Simulation summary

| compound | symmetry | method | result | experiment |
|---|---|---|---|---|
| FeP4O11 | P21/c | r2SCAN+U | E above hull 0.0 meV atom⁻¹; density ρ 2.74 g cm⁻³ | - |
| Br8 Co2 Cs1 Sr1 | No. 2 | r2SCAN+U+rVV10 | E above hull 96 meV atom⁻¹; density ρ 4.02 g cm⁻³ | - |
| Co1 La1 O3 | No. 15 | r2SCAN+U | E above hull 56 meV atom⁻¹; density ρ 7.03 g cm⁻³ | Co1 La1 O3 (R-3c): density = 7280 kg/m³ (298 K, theoretical density from lattice constants) |
| Cd1 Cl6 Cr1 Cs2 | No. 139 | r2SCAN+U+rVV10 | E above hull 7 meV atom⁻¹; density ρ 3.90 g cm⁻³ | - |
| Cs4 Si1 Te4 | No. 218 | r2SCAN+rVV10 | E above hull 0.0 meV atom⁻¹; cohesive energy Ec 3.04 eV/atom; density ρ 4.16 g cm⁻³; SOC-corrected formation energy -1.045 eV/atom | - |
| H1 I1 Pb1 Se1 | No. 186 | r2SCAN+rVV10 | E above hull 53 meV atom⁻¹; cohesive energy Ec 2.79 eV/atom; density ρ 5.58 g cm⁻³; SOC-corrected formation energy -0.329 eV/atom | - |
| Ag2 Se3 Sn1 | No. 36 | r2SCAN+rVV10 | E above hull 33 meV atom⁻¹; cohesive energy Ec 3.24 eV/atom; density ρ 5.78 g cm⁻³; SOC-corrected formation energy -0.250 eV/atom | Ag2 Se3 Sn1 (cubic): density = 7.05 g/cm³ (synthesized at 6.5 GPa and 1000 C, X-ray density) |
| H2 K2 Po1 | No. 15 | r2SCAN+rVV10 | E above hull 0.0 meV atom⁻¹; cohesive energy Ec 2.44 eV/atom; density ρ 3.37 g cm⁻³; SOC-corrected formation energy -0.609 eV/atom | - |